First-principles data

With r2SCAN, we obtain for Pr2Si2O7 (praseodymium disilicate) [P21/c] (remark: 4f moments left out) a total magnetic moment of 0.00 μB/formula unit.
Calculations on BaGaGe5 [C2] with PBEsol yield a magnetic moment of 0.00 μB per formula unit.
Calculations on (NH4)2NaAlF6 [Fm-3m] with r2SCAN yield a net moment of 0.00 μB/formula unit.
Calculations on NaCoO2 [Pmmn] with SCAN (remark: another spin order may be lower) yield a magnetic moment of 2.0 μB per formula unit.
With r2SCAN, we obtain for BaPd [P63/mmc] a total magnetic moment per formula unit of 0.00 μB.
Calculations on HfTa2O3(PO4)2F2 [P21] with r2SCAN+rVV10 yield a net moment of 0.00 μB per formula unit.
With PBEsol, we obtain for Re2RuOs2 [Ama2] a net magnetic moment of 0.00 μB per formula unit.
Calculations on NiRh4Bi5 [P4/mmm] with r2SCAN+rVV10 yield a net magnetic moment per formula unit of 0.00 μB.
With r2SCAN, we obtain for Ti3TaCo4 [R-3m] a magnetic moment of 4.62 μB/formula unit.
Calculations on Mo3ReS6Se2 [P3m1] with PBE+D3(BJ) yield a net moment of 0.40 μB per formula unit.
Calculations on CsMg5Ge2Sb [P42/mnm] with HSE06 yield a net magnetic moment of 0.00 μB/formula unit.
With r2SCAN, we obtain for LiFe(PO4)(OH) (lithium iron hydroxyphosphate) [P-1] a magnetic moment of 0.00 μB/formula unit.
Calculations on Ca2BrCl3 [P42nm] with r2SCAN+rVV10 yield a net moment per formula unit of 0.00 μB.
With r2SCAN, we obtain for IrAl3 [P63/mmc] a total spin moment of 0.00 μB per formula unit.
Calculations on Pd6As2P [C2/m] with r2SCAN yield a magnetic moment per formula unit of 0.00 μB.
Calculations on WTeSe [P-3m1] with r2SCAN+D4 yield a magnetic moment of 0.00 μB/formula unit.